Rb<sub>2</sub>Cr<sub>3</sub>S<sub>4</sub> (No. 8) by r²SCAN (remark: the magnetic order is undecided) -> magnetic moment per formula unit 0.00 μB
Sc<sub>6</sub>MgCo<sub>2</sub> (No. 71) by r²SCAN -> net magnetic moment 0.00 μB per formula unit